DFT results

Ba(N3)F [#194] by r2SCAN → unit cell volume (10 atoms) 196.3 Å³
Ga2Al3Sb4As [#44] by MACE-MPA-0 (machine-learned potential) → unit cell volume 567.3 Å³, number of formula units Z 2
Ba2LuGaSe5 [#36] by HSE06 → unit cell volume (36 atoms) 1058 Å³, volume per atom 29.38 Å³
Si3CSn2 [#8] by r2SCAN → unit cell volume 244.2 Å³, number of atoms in the cell 12, volume per atom 20.35 Å³
Li2Co3B [#212] by PBE → unit cell volume 249.8 Å³, number of formula units Z 4
cubic MgZrF6 by PET-MAD-S 1.6 (machine-learned potential) → unit cell volume (32 atoms) 508.8 Å³, volume per atom 15.90 Å³
Na2Mn3I2Cl6 [#166] by r2SCAN+U+rVV10 → unit cell volume (hexagonal axes) 1038 Å³, number of formula units Z 3, volume per atom 26.61 Å³
FeCoNi3Pt3 [C2/m] by r2SCAN+rVV10 → unit cell volume 203.6 Å³, number of atoms in the cell 16, volume per atom 12.73 Å³